DFT results

Compound; Space group; System; Theory; Result
tetragonal ScZr4Zn; P4/mmm; -; DFT-r2SCAN; "energy above hull 72 meV/atom; cohesive energy 4.77 eV/atom; states at Fermi level 1.04 per eV per atom; unenhanced Sommerfeld coefficient 14.64 mJ/(mol K²); density 5.96 g/cm³"
monoclinic Ti10CuGa2Sb5; Cm; element: Sb; r2SCAN+rVV10, harmonic; "ratio of the lowest phonon gap's upper edge to its lower (1 if there is no gap) by r2SCAN 1.05; zero-point energy by r2SCAN 35.7 meV per atom; vibrational entropy at 298 K by r2SCAN 536 J/(mol K); mean frequency of Sb's vibrations by r2SCAN 147 cm⁻¹; mean force constant of Sb by r2SCAN 179 N/m; root-mean-square displacement of Sb along one axis at 0 K by r2SCAN 0.0331 Å"